TiSiC2 (P-4m2, tetragonal)
functional: PET-OMAD-S (machine-learned potential)
lowest optical-branch frequency at the BZ center (negative for an imaginary mode): 250.8 cm^-1
αV/3 (300 K): 1.977 ppm/K
heat-capacity-weighted average of the mode Grüneisen parameters at 300 K: 0.465
heat capacity at 300 K under constant pressure: 65.88 J/(mol K)
S at 298.15 K: 53.16 J/(mol K)

LiNi2Ga3 (P-3m1, trigonal)
functional: r²SCAN, quasi-harmonic to first order, at constant pressure, with the electrons' part, if any
CP (r²SCAN, T = 300 K): 142.8 J/(mol K)

AlB2-type hafnium diboride (HfB2) (P6/mmm, hexagonal)
functional: GGA-PBEsol
αV/3 (300 K): 4.681 ppm/K
heat-capacity-weighted average of the mode Grüneisen parameters at 300 K: 1.365
heat capacity at 300 K under constant pressure: 48.30 J/(mol K)
S at 298.15 K: 41.31 J/(mol K)
measured: linear thermal expansion coefficient = 6.3 10⁻⁶/K (300 to 1300 K), heat capacity = 11.89 cal/(mol K) (293 K), standard entropy = 10.2 cal/(mol K) (298 K)

ErIrSn (P-62m, hexagonal)
functional: PBEsol, harmonic
vibrational entropy at 298 K (PBEsol): 124.5 J/(mol K)
lowest cell-doubling zone-boundary phonon frequency from PBEsol (imaginary frequencies given as negative): 45 cm^-1
highest Γ-point phonon frequency without LO-TO splitting (PBEsol): 187 cm^-1
PBEsol mean phonon frequency ⟨ω⟩: 116 cm^-1
E_ZPE from PBEsol phonons: 21.5 meV per atom
ratio of upper to lower edge frequency of the lowest phonon band gap (PBEsol, 1 if no gap): 1.13

cubic perovskite CsCdF3 (Pm-3m)
functional: r²SCAN, harmonic
upper-to-lower edge frequency ratio of the lowest phonon band gap (r2SCAN, 1 if no gap): 1.15
zero-point energy EZP from r2SCAN phonons: 32.2 meV per atom
vibrational contribution to the entropy at 298 K using the r²SCAN functional: 175.5 J/(mol K)
octahedral rotation mode frequency (r2SCAN, negative means imaginary): 93 cm^-1

La2FeAlO6 (R-3, rhombohedral)
functional: PBEsol, harmonic
vibrational entropy at 298 K (PBEsol): 209 J/(mol K)
lowest cell-doubling zone-boundary phonon frequency from PBEsol (imaginary frequencies given as negative): 49 cm^-1
highest Γ-point phonon frequency without LO-TO splitting (PBEsol): 698 cm^-1
PBEsol mean phonon frequency ⟨ω⟩: 325 cm^-1
E_ZPE from PBEsol phonons: 60.5 meV per atom
ratio of upper to lower edge frequency of the lowest phonon band gap (PBEsol, 1 if no gap): 1

cesium zirconium chloride (Cs2ZrCl6) (Fm-3m, cubic)
functional: PET-MAD, harmonic (on a structure that the potential relaxed and DFT didn't)
upper-to-lower edge frequency ratio of the lowest phonon band gap (machine-learning potential, 1 if no gap): 1.31
ZPE (MLIP): 24.6 meV per atom
vibrational entropy at 298 K from a machine-learning potential: 392.4 J/(mol K)
constant-volume heat capacity CV at 298 K (MLIP, harmonic approximation): 213.3 J/(mol K)

NaFeF6 (R-3, rhombohedral)
functional: PBEsol, harmonic
ratio of upper to lower edge frequency of the lowest phonon band gap (PBEsol, 1 if no gap): 1.65
E_ZPE from PBEsol phonons: 55.6 meV per atom
vibrational entropy at 298 K (PBEsol): 221.6 J/(mol K)
isochoric heat capacity at T = 298 K from harmonic lattice dynamics (DFT-PBEsol): 161.6 J/(mol K)